DFT results

InGaZnO4 (P2/m), Li on Zn's site next to a vacancy of In, an ordered alloy by PBE0 (remark: Li_Zn–v_In(0) can rearrange into a lower defect; the host may rearrange around Li_Zn–v_In(0); the host may rearrange around Li_Zn–v_In(-1); Li_Zn–v_In can rearrange into a lower defect) => transition level above valence band (0/-1) 1.38 eV
Hf2SnS4Se2 (No. 8), neutral Hf vacancy (V_Hf) (site 2 of 2), 27 atoms per supercell, pure elements as reference by HSE06+D3(BJ) (remark: doubtful: it includes the strain energy of another functional's geometry) => formation energy 7.25 eV
La3Rh2(CN)2N (No. 139) by DFT-r2SCAN => mean Bader charge (La) 1.70 e, mean Bader charge (Rh) -0.01 e, mean Bader charge (C) 0.00 e, mean Bader charge (N) -1.69 e
SrPdIn3 (No. 62) by DFT-r2SCAN => formation energy -0.59 eV per atom